LDA run on Pd2AuIn (No. 225) finished: volume of the unit cell (16 atoms) = 255.0 Å³, volume per atom = 15.94 Å³
r2SCAN run on Ti2Ga (P63/mmc) finished: unit cell volume = 95.94 Å³, number of atoms in the cell = 6
r2SCAN run on W (Im-3m) finished: unit cell volume = 31.95 Å³, number of atoms in the cell = 2, volume per atom = 15.98 Å³
r2SCAN run on Y3AgN (No. 221) finished: unit cell volume (Z = 1) = 110.1 Å³, volume per atom = 22.01 Å³
MACE-MPA-0 (machine-learned potential) run on Pb2ZrSnS6 (No. 8) (remark: doubtful: it relaxed to a cell whose proportions differ from the given one's by over 8%) finished: unit-cell volume (Z = 2) = 564.7 Å³
SevenNet-0 (machine-learned potential) run on Cu2CdSnO4 (No. 44) (remark: not the ground state) finished: cell volume V = 256.0 Å³, number of atoms in the cell = 16
r2SCAN run on HfMnB4 (No. 55) finished: unit-cell volume (Z = 4) = 210.2 Å³
PBE run on ScGaN2 (R-3m) finished: unit-cell volume (hexagonal axes) = 128.0 Å³, number of formula units Z = 3, volume per atom = 10.67 Å³